1. monoclinic Mg4ZnO5 in C2/m, Zn vacancy: r2SCAN with HSE06 band edges (remark: further charges may be stable) ZPL position for electron capture by a center of charge -1 3.90 eV, relaxation energy E_rel (electron capture, initial charge -1) 1.26 eV, ⟨ħω⟩ (e⁻ capture, initial q = -1) 65 meV, Huang–Rhys factor S (lower bound, electron capture, q = -1) 19.3, classical energy barrier to non-radiative electron capture by the defect in charge state -1 1.37 eV, photoluminescence peak energy for radiative recombination of a conduction-band electron with the defect in charge state -1 2.63 eV
2. trigonal MgZnO2 in P3m1, Zn vacancy: r2SCAN with HSE06 band edges (remark: further charges may be stable) ZPL position for electron capture by a center of charge -1 1.31 eV, relaxation energy E_rel (electron capture, initial charge -1) 0.66 eV, ⟨ħω⟩ (e⁻ capture, initial q = -1) 60 meV, Huang–Rhys factor S (lower bound, electron capture, q = -1) 11.0, classical energy barrier to non-radiative electron capture by the defect in charge state -1 0.16 eV, photoluminescence peak energy for radiative recombination of a conduction-band electron with the defect in charge state -1 0.65 eV
3. Ba2TiS4 in P21/m, interstitial S: r2SCAN+rVV10 with HSE06 band edges ZPL position for hole capture by a center of charge -2 2.48 eV, lattice reorganization energy λ (h⁺ capture, initial q = -2) 0.81 eV, average phonon energy ⟨ħω⟩ for hole trapping at a defect of charge -2 27 meV, lower limit of the Huang-Rhys parameter for hole capture at q = -2 30.3, classical barrier ΔEb for non-radiative hole capture in the -2 charge state 0.86 eV, PL peak position for radiative hole capture by the -2 charge state 1.67 eV
4. rhombohedral Mg2BrCl3 in R-3m, Li dopant on a Mg site, site 3a at 0 0 0: r2SCAN+rVV10 with HSE06 band edges (remark: further charges may be stable) ZPL position for electron capture by a center of charge 0 5.00 eV, relaxation energy E_rel (electron capture, initial charge 0) 1.58 eV, ⟨ħω⟩ (e⁻ capture, initial q = 0) 32 meV, Huang–Rhys factor S (lower bound, electron capture, q = 0) 49.8, classical energy barrier to non-radiative electron capture by the defect in charge state 0 1.85 eV, photoluminescence peak energy for radiative recombination of a conduction-band electron with the defect in charge state 0 3.42 eV
5. orthorhombic Mg2HgS3 in Fdd2, interstitial S: r2SCAN with HSE06 band edges (remark: further charges may be stable) ZPL position for electron capture by a center of charge +2 1.87 eV, classical energy barrier to non-radiative electron capture by the defect in charge state +2 0.00 eV
6. tetragonal Al2TeSe2 in I41md, interstitial Te: r2SCAN+rVV10 with HSE06 band edges ZPL position for hole capture by a center of charge -1 2.49 eV, lattice reorganization energy λ (h⁺ capture, initial q = -1) 0.55 eV, PL peak position for radiative hole capture by the -1 charge state 1.94 eV, full width at half maximum of the emission band at 300 K for hole capture at charge -1 0.41 eV
7. hexagonal BABF (BaAl(BO3)F2) in P-62c, Mg dopant on an Al site: r2SCAN with HSE06 band edges ZPL position for electron capture by a center of charge 0 6.09 eV, relaxation energy E_rel (electron capture, initial charge 0) 1.57 eV, ⟨ħω⟩ (e⁻ capture, initial q = 0) 84 meV, Huang–Rhys factor S (lower bound, electron capture, q = 0) 18.6, classical energy barrier to non-radiative electron capture by the defect in charge state 0 3.26 eV, photoluminescence peak energy for radiative recombination of a conduction-band electron with the defect in charge state 0 4.52 eV
8. Dy2O3 in Ia-3, F on O's site: DFT-HSE06 (remark: further charges may be stable) ZPL position for hole capture by a center of charge 0 5.03 eV, lattice reorganization energy λ (h⁺ capture, initial q = 0) 1.22 eV, average phonon energy ⟨ħω⟩ for hole trapping at a defect of charge 0 47 meV, lower limit of the Huang-Rhys parameter for hole capture at q = 0 25.7, classical barrier ΔEb for non-radiative hole capture in the 0 charge state 2.98 eV, PL peak position for radiative hole capture by the 0 charge state 3.81 eV
9. GeSeS in P21/c, Al on Ge's site: r2SCAN+rVV10 with HSE06 band edges (remark: further charges may be stable) ZPL position for electron capture by a center of charge 0 1.84 eV, relaxation energy E_rel (electron capture, initial charge 0) 0.50 eV, ⟨ħω⟩ (e⁻ capture, initial q = 0) 28 meV, Huang–Rhys factor S (lower bound, electron capture, q = 0) 18.1, classical energy barrier to non-radiative electron capture by the defect in charge state 0 0.89 eV, photoluminescence peak energy for radiative recombination of a conduction-band electron with the defect in charge state 0 1.34 eV
10. orthorhombic InAlN2 in Pna21, C dopant on a N site, site 4a at 0.1 0.15 0.41: r2SCAN with HSE06 band edges ZPL position for hole capture by a center of charge -1 1.47 eV, lattice reorganization energy λ (h⁺ capture, initial q = -1) 0.41 eV, average phonon energy ⟨ħω⟩ for hole trapping at a defect of charge -1 56 meV, lower limit of the Huang-Rhys parameter for hole capture at q = -1 7.3, classical barrier ΔEb for non-radiative hole capture in the -1 charge state 0.69 eV, PL peak position for radiative hole capture by the -1 charge state 1.06 eV
11. podlesnoite (BaCa2(CO3)2F2), O vacancy, site 16h at 0.2 0.16 0.13: r2SCAN with HSE06 band edges (remark: further charges may be stable) ZPL position for electron capture by a center of charge +1 4.15 eV, relaxation energy E_rel (electron capture, initial charge +1) 1.91 eV, ⟨ħω⟩ (e⁻ capture, initial q = +1) 105 meV, Huang–Rhys factor S (lower bound, electron capture, q = +1) 18.1, classical energy barrier to non-radiative electron capture by the defect in charge state +1 0.65 eV, photoluminescence peak energy for radiative recombination of a conduction-band electron with the defect in charge state +1 2.24 eV
12. monoclinic Ca2P2S6 in P21/c, P vacancy: r2SCAN with HSE06 band edges ZPL position for hole capture by a center of charge -1 2.19 eV, lattice reorganization energy λ (h⁺ capture, initial q = -1) 0.76 eV, PL peak position for radiative hole capture by the -1 charge state 1.42 eV, full width at half maximum of the emission band at 300 K for hole capture at charge -1 0.48 eV